DFT results

- SrAuBi (No. 109): HSE06 volume of the unit cell 373.4 Å³, number of atoms in the cell 12